First-principles data

Na3LiBr4 (#215)
functional: PW91
unit cell volume: 270.7 Å³
number of atoms in the cell: 8
volume per atom: 33.83 Å³

NbTiPd2Cu2Al2 (#115)
functional: SCAN
unit cell volume: 114.7 Å³
number of atoms in the cell: 8
volume per atom: 14.34 Å³